Formula	Space group	System	Method	Remark	Result
Ba₂IrCu	Amm2	-	DFT-r2SCAN	-	interband ε_2 at 0.5 eV 70; interband ε_2 at 0.75 eV 32; interband ε_2 at 1 eV 19; interband ε_2 at 1.25 eV 15; interband ε_2 at 1.5 eV 13; interband ε_2 at 2 eV 12
Ba4MnN4	P-1	-	DFT-HSE06	-	calculated band gap 0.48 eV
Sc₈RhGa₂	C2/m	-	DFT-r2SCAN	-	3d-projected electron count per Sc site in the occupied bands 1.8; scandium 3d band centre (filled states only, Fermi level at zero) -1.40 eV; 4d-projected electron count per Rh site in the occupied bands 8.4; rhodium 4d band centre (filled states only, Fermi level at zero) -3.07 eV; 4s-projected electron count per Ga site in the occupied bands 1.3; gallium 4s band centre (filled states only, Fermi level at zero) -6.63 eV
SrZrSe3	Pnma	at 600 K	r2SCAN+rVV10	-	κ_L 0.96 W/m·K; isotopically pure κ_ph 0.96 W/m·K; phonon thermal conductivity κ_ph in grains of size 100 nm 0.86 W/m·K; lattice thermal diffusivity α_L 0.60 mm²/s; isochoric volumetric heat capacity 1.59 MJ/(m³ K); heat-capacity-weighted anharmonic phonon linewidth as a percentage of frequency 5.0
BaCa₂AgF₈	P-1	-	DFT-r2SCAN	-	hull distance 68 meV atom⁻¹; atomisation energy per atom 4.78 eV per atom; crystal density 4.34 g cm⁻³
HfPtGa	P-6m2	-	DFT-r2SCAN	-	average volume per atom 16.8 Å³/atom
Sc3Sn7	Cmmm	-	DFT-r2SCAN	-	real relative permittivity (n² − k²) at 633 nm -9.2; ε″(633 nm) 27
GaAlSb2	R3m	-	G0W0 with the Wannier-Mott model (from r2SCAN)	with the binding by the Wannier-Mott model	calculated optical energy gap from BSE on top of G0W0 1.09 eV
BaCuSi	P2₁3	-	DFT-r2SCAN	-	Ba-site V_zz -5.72 ×10²¹ V/m²; Ba quadrupolar asymmetry parameter η_Q 0.00; magnitude of the Ba quadrupole coupling constant 32.7 MHz; highest-frequency Ba NQR line 16.3 MHz; Cu-site V_zz 6.17 ×10²¹ V/m²; Cu quadrupolar asymmetry parameter η_Q 0.00
Ti₂PSe₂	R-3m	-	r2SCAN+rVV10	-	B_0 54 GPa
TiVWSi6	P2	neutral Ti vacancy, 36-atom cell	r2SCAN+SOC	-	mean density of states in a window of roughly ±0.4 eV centred on E_F 0.315 states/eV per atom
ScRu2Ga	Fm-3m	-	DFT-r2SCAN	-	⟨ε_2^inter⟩ (800–2500 nm) 40
β-Si3N4	P63/m	Ge on Si's site next to interstitial H	PBE0	-	trap level E_t − E_v (+1/-1) 3.40 eV
PmUSn3	Pmma	-	DFT-r2SCAN	-	average volume per atom 27.7 Å³/atom
amorphous Hf74Al18La8 oxide	-	-	r2SCAN+rVV10	a learned potential made the glass	average Born effective charge of Al 2.98 e; average Born effective charge of Hf 4.90 e; average Born effective charge of La 4.32 e; average Born effective charge of O -2.41 e
ZrZn₃	P6₃/mmc	neutral Zn antisite on the Zr site (ZnZr), Zn-rich environment, 24 atoms per supercell	PET-MAD-S 1.6 (machine-learned potential)	-	energy of formation 0.62 eV
KZrAsO₅	C2/c	-	DFT-PBEsol	-	average volume per atom 14.5 Å³/atom
Sr₃Mo₂N₆	Imm2	-	r2SCAN + spin-orbit coupling	The undoped crystal's own electrons and holes change the coefficient by 10 μV/K or more up to 10¹⁸ per cm³ at 900 K, and the second set's often at heavier doping and lower temperature too. Those values hang on the gap, and on giving electrons and holes the same relaxation time. r2SCAN usually makes a gap too narrow. HSE06 gives these bands a gap of 2.00 eV	900 K thermoelectric power (TEP) without doping -458 uV/K
Zr₃Co₂CuAl₃	P-62m	-	DFT-r2SCAN	metallic, and in good metals electrons carry most of the heat	Pugh ratio (K/G) 1.58; longitudinal wave speed c_L 6.40 km/s; shear wave velocity 3.75 km/s; average sound velocity 4.16 km/s; T_Debye 491 K; minimum phonon thermal conductivity 1.2 W/m·K
PtRhSnO₆	P4₂nm	-	r2SCAN shifted to the HSE06 gap	-	refractive index at 589 nm (E ⊥ c) 2.04; refractive index n_c at 589 nm 1.34
wurtsalt ZnZrN₂	-	+3% (0001) biaxial strain	SCAN	-	calculated minimum vertical band gap 2.785 eV
HfZrO4	I41/a	(001) surface, ending in 2 O over HfZr, from the bulk band edges	DFT-r2SCAN	-	surface ionization energy 8.26 eV
ZnAl2O4 spinel	Fd-3m	Al on Zn's site, in the growth that favours it most	r2SCAN with HSE06 band edges	-	E_f(q = +1, E_F = E_VBM) -3.84 eV; E_f(q = 0, E_F = E_VBM) 2.07 eV
cubic AlP(111)A/cubic GaAs(111)B, fit 3	-	-	r2SCAN+rVV10	-	work of separation (WoS) 2.41 J/m²; minimum film–substrate interatomic distance 2.42 Å